DFT results

TiPd2Cu (space group I4/mmm) was studied in PET-OMat-S (machine-learned potential) (remark: without LO-TO splitting), where its highest phonon wavenumber at q = 0 (without LO–TO splitting) equals 211 cm^-1.
LuTaN2O (space group Pmc21) was studied in PET-OMat-S (machine-learned potential), where its incompressibility equals 152 GPa.
N substituting for O (5-fold site) in Mg6FeO8 (space group Fm-3m) (1 in 16) was studied in hybrid DFT (HSE06), where its mean density of states in a window of roughly ±0.4 eV centred on E_F equals 0.000 states/eV per atom, its total spin moment per cell equals 5 Bohr magnetons and its maximum local spin moment equals 2.518 Bohr magnetons.
Cd2GaNbO6 (space group P21/c) was studied in r2SCANh, where its calculated minimum direct band gap equals 4.04 eV, its calculated fundamental gap including spin–orbit effects equals 4.04 eV, its crystallographic density D_x equals 7.19 g cm⁻³ and its E_compound − E_competing phases equals 21 meV per atom.
Within r2SCAN+U, orthorhombic MgMo2O5 (space group Cmcm, #63) is found to have a shear elastic modulus of 60 GPa and a Young's modulus E of 160 GPa.
Ca2Au3Si (space group Pmm2) was studied in DFT (r2SCAN), where its Drude plasma frequency equals 4.91 eV, its Fermi-surface rms average of v_F equals 7.51 ×10⁵ m/s, its bulk resistivity × electron mean free path equals 16.3 ×10⁻¹⁶ Ω m², its minimum plasma frequency equals 4.66 eV, its largest principal plasma frequency equals 5.25 eV and its ρ × λ (best axis) equals 14.6 ×10⁻¹⁶ Ω m².
Within hybrid DFT (HSE06), orthorhombic ordered LiTa0.5Nb0.5O3 (space group Imm2, #44) is found to have a crystallographic density D_x of 5.174 g cm⁻³, a mean nearest-neighbor separation of 1.879 Å, a lattice constant a of 5.501 Å, a b of 7.719 Å, a c of 5.800 Å and a ⟨d_NN⟩ (Li site, 12-fold coordination) of 2.732 Å.
orthorhombic C5H9ErN2O8 (space group C2221, #20) was studied in DFT (r2SCAN), where its NLO coefficient d_powder equals 0.25 pm/V, its largest nonlinear optical coefficient d with fundamental and second harmonic polarised in the same direction equals 0.34 pm/V and its Miller's delta equals 0.074 pm/V.
monoclinic CsCaTiF6 (space group C2/m, #12) was studied in hybrid DFT (HSE06), where its highest Ti on-site moment magnitude within atom-centered spheres equals 0.72 Bohr magnetons.
orthorhombic Ta4CuAu2 (space group Cmmm, #65) was studied in r2SCAN+rVV10, where its volume equals 16.6 Å³/atom.
Within r2SCAN+rVV10, tetragonal ordered Rb0.5K1.5Te (space group P-4m2, #115) is found to have a conduction-band effective mass of 0.32 m_e.
Within r2SCAN+U, monoclinic MgMnF4 (space group P21/c, #14) is found to have a magnetization M of 0.00 Bohr magnetons per atom.
triclinic C18H16Cl4N2O2 (space group P-1, #2) was studied in r2SCAN+rVV10, where its hole mass along an axis tilted 6° from [10−1] equals 0.94 m_e and its hole mass along an axis tilted 4° from [101] equals 16 m_e.
monoclinic Tl2PaBr6 (space group P21/c, #14) was studied in r2SCAN+rVV10, where its magnetization M equals 0.11 Bohr magnetons per atom.
rhombohedral Sr2Pd6BP (space group R-3m, #166) was studied in DFT (r2SCAN), where its Drude plasma frequency equals 2.87 eV, its Fermi-surface rms average of v_F equals 3.49 ×10⁵ m/s, its bulk resistivity × electron mean free path equals 22.7 ×10⁻¹⁶ Ω m², its minimum plasma frequency equals 2.67 eV, its largest principal plasma frequency equals 3.23 eV and its ρ × λ (best axis) equals 18.0 ×10⁻¹⁶ Ω m².
Within DFT (r2SCAN), cubic Y2IrAu (space group Fm-3m, #225) is found to have a DOS(E_F) (with SOC) of 0.46 per eV per atom.
Within DFT (r2SCAN), tetragonal RhPt9Sn2 (space group P4/mmm, #123) is found to have a density of states at the Fermi energy of 0.90 per eV per atom.
Within DFT (r2SCAN), triclinic Er2Cu(SO4)2(TeO3)2 (space group P-1, #2) is found to have an avg. on-site spring constant k of Er of 209 N/m, an avg. on-site spring constant k of Cu of 206 N/m, an avg. on-site spring constant k of Te of 464 N/m, an avg. on-site spring constant k of S of 1234 N/m and an avg. on-site spring constant k of O of 304 N/m.
cubic ZnRh2 (space group Fd-3m, #227) (in the MgRh2 lattice) was studied in OFR2, where its maximum local spin moment equals 0.000 Bohr magnetons.
Within DFT (r2SCAN), trigonal In4NAs3 (space group P3m1, #156) (at 6 GPa) is found to have a volume of 23.2 Å³/atom.
Within N12, neutral Co on the Pt site in tetragonal Fe2CoPt (space group I-4m2, #119) (cell size N_atoms = 36) is found to have a mean density of states in a window of roughly ±0.4 eV centred on E_F of 1.071 states/eV per atom, a spin polarization near the Fermi level of -54.68 %, a total spin moment per cell of 66.89 Bohr magnetons and a maximum local spin moment of 2.694 Bohr magnetons.
SrCa2As2 (space group P-3m1) (+2.4% biaxial strain in the (0001) plane, other dimensions held) was studied in DFT (r2SCAN), where its mean nearest-neighbor separation equals 3.048 Å, its shortest Ca–X distance (X in the first shell) equals 2.958 Å and its largest Ca–ligand distance in the first coordination shell equals 3.075 Å.
Within vdW-DF-C09, CaLaAlS4 (space group P21/m) is found to have a calculated smallest direct gap of 1.807 eV.
Hf7SiO16 (space group P1) was studied in DFT (r2SCAN), where its energy above the convex hull equals 96 meV per atom, its energy of cohesion equals 7.56 eV/atom, its crystallographic density D_x equals 9.46 g cm⁻³, its SOC-corrected formation energy equals -3.614 eV/atom and its cohesive energy with SOC equals 7.46 eV/atom.
tetragonal ordered CaRh2Sb0.5As1.5 (space group P-4m2, #115) was studied in DFT (r2SCAN), where its ε_2^inter(3 eV) equals 7.0 and its ε_2^inter(5 eV) equals 7.7.
ZrCuInAl (space group Pmmm) was studied in HSE12s, where its calculated energy band gap equals 0.00 eV.
orthorhombic ordered In0.25Al0.5Ga0.25P0.75Sb0.25 (space group Imm2, #44) was studied in AK13, where its conduction-band effective mass equals 0.25 m_e.
orthorhombic Hf3SiO8 (space group Immm, #71) was studied in DFT (LDA), where its ΔE_f equals -3.65 eV/atom.
Within r2SCAN+rVV10, a TiRu(110)/GaP(110) stack is found to have a minimum interfacial distance of 2.38 Å and an interface dipole Δ of -0.0512 eV.
Within r2SCAN+U, BiMn2O2(PO4) (space group Pnma) is found to have an energy separation to the next valence band of the same spin of 0.05 eV.
ilmenite-type magnesium metagermanate ((10-10) plane strained biaxially by +3%, remaining dimensions unchanged) was studied in DFT (r2SCAN), where its strain energy E_s equals 21.79 meV per atom and its average in-plane stress (tensile positive) equals 11.16 GPa.
N incorporated on the O sublattice in trigonal barium cadmium tantalate (space group P-3m1, #164) (Wyckoff position 3e at (0.5, 0, 0)) was studied in r2SCAN with HSE06 band edges (remark: further charges may be stable), where its ZPL (e⁻ capture at q = 0) equals 3.16 eV, its E_rel (e⁻ capture at q = 0) equals 1.19 eV, its mean phonon energy of the q → q − 1 electron-capture transition with q = 0 equals 50 meV, its lower-bound Huang-Rhys factor for capture of an electron by the defect with charge 0 equals 23.6 and its free-to-bound emission peak (radiative electron capture, initial q = 0) equals 1.97 eV.